DFT results

formula; space group; functional; remark; electronic thermal conductivity by Wiedemann Franz at 300 K [W/(m K)]; bulk over shear modulus; longitudinal sound speed [km/s]; transverse sound speed [km/s]; mean sound speed [km/s]; Debye temperature [K]; minimum lattice thermal conductivity [W/(m K)]
LaIr3Pt2; P6/mmm; r²SCAN; metallic, and in good metals electrons carry most of the heat; 24; 2.31; 4.58; 2.40; 2.68; 304; 0.76
CaInGe; C2/m; r²SCAN; metallic, and in good metals electrons carry most of the heat; 13; 2.35; 3.87; 2.01; 2.25; 231; 0.52